{"formula": "VCo2Zn", "sg": "P4/mmm", "xc": "r2SCAN", "volume [Å³ per atom]": 11.8}
{"formula": "tetragonal strontium lanthanum gallate (SrLaGaO4)", "sg": "I4mm", "xc": "r2SCAN with HSE06 band edges", "p type limit above valence band [eV]": 1.73, "n type limit below conduction band [eV]": 1.46}
{"formula": "monoclinic InSbS", "sg": "C2/m", "case": "mobile electrons", "xc": "r2SCAN + SOC", "Seebeck coefficient at 300 K (doping 1e+18 per cm³) [μV/K]": -353, "Seebeck coefficient at 300 K (doping 1e+19 per cm³) [μV/K]": -170, "Seebeck coefficient at 300 K (doping 1e+20 per cm³) [μV/K]": -52, "Seebeck coefficient at 300 K (doping 1e+21 per cm³) [μV/K]": -43}
{"formula": "rhombohedral Ba7Zr(BO3)6", "sg": "R-3", "xc": "r2SCAN with HSE06 band edges", "remark": "only lower bounds", "p type limit above valence band [eV]": 1.46, "n type limit below conduction band [eV]": 1.30}
{"formula": "monoclinic BaHf2O5", "sg": "C2/m", "case": "H interstitial", "xc": "r2SCAN with HSE06 band edges", "transition level above valence band (+1/-1) [eV]": 3.79, "transition level below conduction band (+1/-1) [eV]": 1.32}
{"formula": "rhombohedral La2Rh", "sg": "R-3m", "xc": "PBEsol", "remark": "doubtful: it relaxed to a cell whose proportions differ from the given one's by over 8%; without LO-TO splitting", "top optical phonon [cm⁻¹]": 134}
{"formula": "Si0.58Al0.37Y0.05O1.79 glass", "xc": "r2SCAN+rVV10", "remark": "a learned potential made the glass", "density [g/cm³]": 2.592, "Young's modulus [GPa]": 85.5, "mean coordination of the cations": 4.22, "mean bond length [Å]": 1.737, "formation energy [eV/atom]": -3.06}
{"formula": "TiTaNi6", "sg": "P-6m2", "xc": "r2SCAN", "states at Fermi level with spin-orbit coupling [per eV per atom]": 0.43, "cohesive energy with spin-orbit coupling [eV/atom]": 5.34}
{"formula": "RuBe4Al", "sg": "F-43m", "xc": "PBEsol", "energy of formation [eV per atom]": -0.39}
{"formula": "monoclinic Ag2SnTeO6", "sg": "C2/m", "xc": "r2SCAN", "field gradient Vzz (Ag) [×10²¹ V/m²]": -4.53, "field gradient's asymmetry (Ag)": 0.45, "field gradient Vzz (Sn) [×10²¹ V/m²]": -0.71, "field gradient's asymmetry (Sn)": 0.79, "field gradient Vzz (Te) [×10²¹ V/m²]": 1.26, "field gradient's asymmetry (Te)": 0.88}
{"formula": "monoclinic Mg2Ag3Zn2", "sg": "C2/m", "xc": "r2SCAN", "states at the Fermi level per eV per atom of its element (Ag 4d)": 0.030, "states at the Fermi level per eV per atom of its element (Zn 3d)": 0.005}
{"formula": "monoclinic La3CuAl", "sg": "C2/m", "xc": "r2SCAN", "unscreened plasma energy of free electrons [eV]": 2.45, "least unscreened plasma energy over polarisations [eV]": 2.27, "lowest plasmon [eV]": 11.56, "plasmonic quality −ε1/ε2 at 633 nm": 0.31, "sunlight absorbed by an opaque piece [%]": 36, "daylight through a 10 nm film [%]": 23}
{"formula": "tetragonal LaCoSb2 (100)", "sg": "P4/nmm", "case": "LaCoSb2-terminated, with LaCoSb2 beneath", "xc": "r2SCAN", "work function [eV]": 3.69}
{"formula": "Heusler Ru2TiGa", "sg": "Fm-3m", "xc": "r2SCAN", "reflectance (450 nm) [%]": 51, "reflectance (550 nm) [%]": 51, "reflectance (633 nm) [%]": 50, "reflectance (650 nm) [%]": 50}
{"formula": "β-lanthanum disulphide", "case": "As on the S site, Wyckoff 4c, x = 0.39, y = 0.25, z = 0.14, in the chemical potential limit that most favors the defect", "xc": "r2SCAN with HSE06 band edges", "remark": "further charges may be stable", "formation energy with Fermi level at valence band top (charge +1) [eV]": 0.77, "formation energy with Fermi level at valence band top (charge -1) [eV]": 1.53}
{"formula": "orthorhombic V6CrSi", "sg": "Amm2", "xc": "r2SCAN", "mean Bader charge (V) [e]": 0.31, "mean Bader charge (Cr) [e]": -0.46, "mean Bader charge (Si) [e]": -1.40}